Simulation summary

* MoPtNi (Imm2): PBEsol unit cell volume (Z = 2) 80.85 Å³